## Co (10-10)/ML Bi<sub>2</sub>Se<sub>3</sub> contact
r2SCAN+rVV10 with HSE06 band edges results
remark: the sheet didn't stay whole; this method failed a lab check: a barrier's change between two contacts, against spectra
hole barrier: 1.448 eV

## Cr<sub>5</sub>B<sub>3</sub> (112) (I4/mcm) contact to Bi<sub>2</sub>GeTe<sub>4</sub> (0001) (R-3m)
r2SCAN+rVV10 with HSE06 band edges results
remark: this method failed a lab check: a barrier's change between two metals on one substrate
hole barrier: 0.430 eV

## crystalline Nb on amorphous Al2O3 with 7 O/nm² between them
r2SCAN with HSE06 band edges results
remark: a learned potential made the glass; doubtful
hole barrier: 3.904 eV

## crystalline Zr<sub>3</sub>ScN<sub>4</sub> on an a-Al<sub>2</sub>O<sub>3</sub> substrate, with 7 O/nm² at the interface
r2SCAN with HSE06 band edges results
remark: a learned potential made the glass; doubtful
hole barrier: 3.039 eV

## a-Ta<sub>0.6</sub>Al<sub>0.4</sub>O<sub>2.1</sub>/GaN stack
r2SCAN with hybrid band edges results
remark: a learned potential made the glass
hole barrier: 1.421 eV

## Mo3Lu on amorphous HfO2
r2SCAN with HSE06 band edges results
remark: a learned potential made the glass; doubtful
hole barrier: 4.37 eV

## Fe<sub>2</sub>B (001) (I4/mcm) contact to BiVO<sub>4</sub> (010) (Pbcn)
r2SCAN+rVV10 with HSE06 band edges results
remark: this method failed a lab check: a barrier's change between two metals on one substrate
hole barrier: 2.88 eV

## crystalline TaTiN<sub>2</sub> on an a-HfO<sub>2</sub> substrate, with 2 O/nm² at the interface
r2SCAN with HSE06 band edges results
remark: a learned potential made the glass; doubtful
hole barrier: 4.069 eV

## Pt<sub>3</sub>Rh on an a-ZrO<sub>2</sub> substrate
r2SCAN with HSE06 band edges results
remark: a learned potential made the glass; doubtful
hole barrier: 2.80 eV

## crystalline MoSc on an a-ZrO<sub>2</sub> substrate
r2SCAN with HSE06 band edges results
remark: a learned potential made the glass; doubtful
hole barrier: 4.27 eV

## CaGa on an a-ZrO<sub>2</sub> substrate
r2SCAN with HSE06 band edges results
remark: a learned potential made the glass; doubtful
hole barrier: 4.42 eV